First-principles data

Compound & Space group & Theory & Result \\
\hline
CdCsO$_4$V & P2$_1$ & r2SCAN meta-GGA & nearest neighbours (V–O) 1.70 Å; nearest neighbours (Cd–O) 2.15 Å; nearest neighbours (Cs–O) 2.94 Å \\
GaO$_3$V & Cmcm & r2SCAN+U & nearest neighbours (Ga–O) 1.84 Å; nearest neighbours (V–O) 2.05 Å \\
Au$_2$La$_5$Pt$_2$ & Cmce & r2SCAN meta-GGA & nearest neighbours (Pt–Pt) 2.95 Å; nearest neighbours (La–Pt) 3.04 Å; nearest neighbours (La–Au) 3.17 Å \\
AgCl$_6$InRb$_2$ & R-3 & r2SCAN+rVV10 & nearest neighbours (In–Cl) 2.52 Å; nearest neighbours (Ag–Cl) 2.68 Å; nearest neighbours (Rb–Cl) 3.33 Å \\
AlPaTc$_2$ & P4/mmm & r2SCAN meta-GGA & nearest neighbours (Pa–Tc) 2.80 Å; nearest neighbours (Tc–Al) 2.80 Å \\
GeNa$_3$Se$_3$ & P2$_1$/c & r2SCAN+rVV10 & nearest neighbours (Ge–Se) 2.35 Å; nearest neighbours (Na–Se) 2.87 Å \\
C$_8$H$_{12}$FeN$_2$O$_4$S & Pmc2$_1$ & r2SCAN+rVV10 & nearest neighbours (N–H) 1.02 Å; nearest neighbours (H–C) 1.09 Å; nearest neighbours (C–C) 1.39 Å; nearest neighbours (O–S) 1.48 Å; nearest neighbours (Fe–O) 2.04 Å \\
CdO$_3$S & P2$_1$/c & r2SCAN meta-GGA & nearest neighbours (S–O) 1.53 Å; nearest neighbours (Cd–O) 2.27 Å \\
NiPd$_9$Ta$_2$ & P4/mmm & r2SCAN meta-GGA & nearest neighbours (Ta–Pd) 2.66 Å; nearest neighbours (Pd–Pd) 2.74 Å; nearest neighbours (Ni–Pd) 2.77 Å \\
Ge$_2$Mg$_2$Rh & C2/m & r2SCAN meta-GGA & nearest neighbours (Rh–Ge) 2.41 Å; nearest neighbours (Mg–Ge) 2.79 Å; nearest neighbours (Mg–Rh) 2.82 Å \\
GaIrNb & P-62m & r2SCAN meta-GGA & nearest neighbours (Ir–Ga) 2.63 Å; nearest neighbours (Nb–Ir) 2.73 Å \\
Cl$_6$InRbTl & P312 & r2SCAN+rVV10 & nearest neighbours (In–Cl) 2.53 Å; nearest neighbours (Tl–Cl) 2.83 Å; nearest neighbours (Rb–Cl) 3.23 Å \\